Computed values

formula & symmetry & system & functional & remark & result \\
\hline
Cs2WO2F4 & C2/m & - & r2SCAN & - & unit-cell edge length a 11.08 Å; cell length b 6.213 Å; length of lattice vector c 5.003 Å; mass density 5.379 g/cm^3; ⟨dNN⟩ 2.166 Å; lattice parameter β (conventional cell) 91.76 deg \\
NbMnRuSi & F-43m & - & r2SCAN & - & B0 263 GPa \\
MnCo2FeN & P4/mmm & - & LDA & - & net magnetization 1.2 Bohr magnetons per atom \\
KSeO2F & P21/m & - & r2SCAN & - & Fröhlich coupling constant α for electrons 7.95; Frohlich coupling strength for holes 10.3; average energy of the polar longitudinal-optic modes 31 meV \\
MgHfPt2Sb2 & I-42d & - & r2SCAN & - & closest Hf–Pt contact distance 2.70 Å; closest Pt–Sb contact distance 2.74 Å; closest Mg–Pt contact distance 2.80 Å \\
LiAlGe & F-43m & Ge self-interstitial & r²SCAN with HSE06 band edges & further charges may be stable & double donor level (+2/+1) above Ev 0.37 eV; double donor level (+2/+1) below Ec 0.05 eV; donor level (+1/0) above Ev 0.40 eV; donor level (+1/0) below Ec 0.01 eV \\
film of orthorhombic SrRuO3 (100) on cubic Cu3VS4 (110) & - & - & r²SCAN+rVV10 & this method failed a lab check: work of separation & separation work 1.13 J/m² \\
ordered Sr0.25Ca0.75O & Pm-3m & - & r2SCAN & - & B0 110 GPa \\
SrSn3O4 & P-62c & - & r2SCAN & - & mass density 5.80 g/cm^3; E_compound − E_competing phases 72 meV per atom; cohesive energy 4.70 eV atom⁻¹ \\
orthorhombic MgGeN2 (010) on monoclinic La2Si2O7 (011) & - & - & r²SCAN+rVV10 with HSE06 band edges & - & valence band discontinuity ΔEv (positive if higher in the film) 1.36 eV; conduction band discontinuity ΔEc (positive if higher in the film) -1.43 eV \\
CaNiAu & Imma & - & r2SCAN & - & cell volume per atom 18 A^3/atom \\
CoWF6 & R-3 & - & MVS & - & net magnetization 0.1 Bohr magnetons per atom \\
TaW3 & Immm & - & r2SCAN & - & Drude plasma frequency in the a direction 6.7 eV; plasma energy ħω_p in the b direction 6.7 eV; ħω_p,c 6.3 eV \\
LaFe4Zn8 & I4/mmm & - & r2SCAN & - & net magnetization 0.0 Bohr magnetons per atom \\
ZnO (zinc oxide) & P6_3mc & +1% isotropic strain within the (11-20) plane & PET-MAD-S 1.6 (machine-learned potential) & - & cell volume per atom 12 A^3/atom \\
Ga2TeS2 & I41md & - & r2SCAN & - & average ε∞ 5.832; n∞ (orientational average) 2.415; extraordinary minus ordinary refractive index -0.082 \\
V2Fe3Al & P4/mmm & - & PET-OMat-S (machine-learned potential) & - & formation energy from the elements -0.3 eV atom⁻¹ \\
C10H11CrNO2 & P2_1/m & - & r²SCAN+rVV10 & - & B0 13 GPa \\
Zr2IrCo3 & R-3m & - & vdW-DF-C09 & - & computed electronic band gap 0.0 eV \\
2H-aluminum nitride & - & Mg–vacancy defect pair (Mg_Al–V_N) & PBE0 & - & association energy (Mg_Al′ + V_N^{•••} ⇌ (Mg_Al–V_N)^{••}, positive if bound) 2.12 eV; association energy (Mg_Al′ + V_N^{••} ⇌ (Mg_Al–V_N)^{•}, positive if bound) 1.74 eV; association energy (Mg_Al′ + V_N^{•} ⇌ (Mg_Al–V_N)^{×}, positive if bound) 1.20 eV; association energy (Mg_Al′ + V_N^{×} ⇌ (Mg_Al–V_N)′, positive if bound) 0.59 eV; association energy (Mg_Al′ + V_N′ ⇌ (Mg_Al–V_N)′′, positive if bound) -0.05 eV \\
AgAsS2O8 & R-3 & - & r2SCAN & - & computed minimum direct band gap 4.12 eV \\
Hf3Rh4As4 & Pm & - & r2SCAN & - & electron occupation of the 4p subshell per arsenic atom 3.6; occupied As 4p band centre relative to EF -4.47 eV \\
Hf3Zn3N & Fd-3m & N 1s core level, reference: TiN, in space group 225 & r2SCAN & - & XPS binding energy referenced to EF 397.26 eV; chemical shift of the core level 0.09 eV; initial-state shift -0.03 eV; core-hole screening contribution to the binding energy shift 0.11 eV \\
BaCaAl4O8 & Imm2 & - & r2SCAN & - & effective mass of holes in the c direction 2.1 m₀; mh* along a 32 m₀ \\